- 1T-platinum disulfide in P-3m1, no. 164: r²SCAN cell volume 61.20 Å³, number of atoms in the cell 3, volume per atom 20.40 Å³
- CsCl-type IrGa: GGA-PBE unit cell volume 28.56 Å³, number of formula units Z 1
- DyIrCuGe2 in P4/nmm, no. 129: GGA-PBE volume of the unit cell (Z = 2) 178.8 Å³, volume per atom 17.88 Å³
- Mn2RuSi in F-43m, no. 216: r²SCAN (remark: doubtful: the run may have ended in a false, metastable or unconverged electronic or spin state) unit cell volume 212.6 Å³, number of formula units Z 4, volume per atom 13.29 Å³
- Ag2Ga in P-62m, no. 189: LDA volume of the unit cell 141.0 Å³, number of atoms in the cell 9
- Ba2PdH4 in Pnma, no. 62: r²SCAN cell volume (Z = 4) 473.8 Å³, volume per atom 16.92 Å³
- Cs2LiAsBr6 in P4/mmm, no. 123: SevenNet-0 (machine-learned potential) volume of the unit cell 346.0 Å³, number of formula units Z 1
- LiZnCl3 in Cmc21: HSE06+D3(BJ) unit cell volume (Z = 4) 420.5 Å³
- MgAgZn2 in I-4m2, no. 119: r2SCAN+D3(BJ) cell volume (Z = 2) 125.1 Å³, volume per atom 15.63 Å³
- WRuIr2O8 in Pmmm: GGA-PBE unit-cell volume (12 atoms) 133.0 Å³
- Sn6Pb5Si in P1, no. 1: GGA-PBE cell volume V (Z = 1) 457.2 Å³
- HgN2 in C2/m, no. 12: GGA-PBEsol (remark: doubtful) unit cell volume 144.3 Å³, number of formula units Z 2, volume per atom 24.06 Å³
- CsNaZn2P2 in P4mm: HSE volume of the conventional unit cell (6 atoms) 148.5 Å³
- Ti12Pb2TlSn in P-6m2, no. 187: GGA-PBEsol conventional cell volume 283.4 Å³, number of formula units Z 1
- Ba4Si2SeS7 in P1: PET-OMat-S (machine-learned potential) unit-cell volume 401.1 Å³, number of atoms in the cell 14
- SrZrAu2 in P4/mmm, no. 123: GGA-PBEsol volume of the conventional unit cell 91.24 Å³, number of formula units Z 1